| crystal | space group | theory | EFG tensor eigenvalue V_zz for Na [×10²¹ V/m²] | asymmetry parameter η of the Na EFG tensor | magnitude of e²qQ/h at the Na site [MHz] | highest NQR transition frequency for Na [MHz] | EFG tensor eigenvalue V_zz for Bi [×10²¹ V/m²] | asymmetry parameter η of the Bi EFG tensor |
|---|---|---|---|---|---|---|---|---|
| NaBiCl4 | C2/c | r2SCAN+rVV10 | 0.198 | 0.18 | 0.499 | 0.251 | -8.05 | 0.65 |